Calculated properties

Q: What does DFT (LDA) give for Pb5SnSe3S3 in No. 123?
A: The formation energy from the elements is -0.53 eV/atom.

Task: estimate the vdW-DF2 result for MoRh2Zn in No. 123.
Answer: formation energy from the elements -0.28 eV/atom

Task: estimate the DFT-r2SCAN result for cesium aluminum sulfate (CsAl(SO4)2) in No. 164.
Answer: formation energy from the elements -2.03 eV/atom

Q: What does r2SCAN+D3(BJ)-ATM give for NaV2S2O in No. 123?
A: The formation energy from the elements is -1.69 eV/atom.

Q: What does DFT-r2SCAN give for Ni3VSe2S2 in Cmm2?
A: The formation energy from the elements is -0.62 eV/atom.

Q: What does r2SCAN+rVV10 give for TlYTe4 in P4/mcc?
A: The formation energy from the elements is -0.84 eV/atom.

Q: What does DFT-r2SCAN give for La3Co2C3 in No. 139?
A: The formation energy from the elements is -0.11 eV/atom.

Q: What does SevenNet-l3i5 (machine-learned potential) give for V6WMo in P4/mmm?
A: The formation energy from the elements is -0.07 eV/atom.